## cotunnite-type MnF$_2$ in #62
spin-polarised G₀W₀@HSE06 results
E(lowest unoccupied d) − E$_{CBM}$ (G₀W₀/HSE06): 2.26 eV